Calculated properties

[r2SCAN+rVV10] CdCu₂S₂SiTe₂ (space group C2, #5): conventional cell volume (Z = 2) = 366.2 Å³
[r2SCAN+rVV10] CuGa2PS2 (space group I-4m2): conventional cell volume (Z = 2) = 227.6 Å³
[PBE] InBSb2 (space group R3m): conventional cell volume (hexagonal axes) = 320.6 Å³, number of formula units Z = 3, volume per atom = 26.72 Å³
[r2SCAN] EuNbO4 (space group I41/a): conventional cell volume (Z = 4) = 308.6 Å³, volume per atom = 12.86 Å³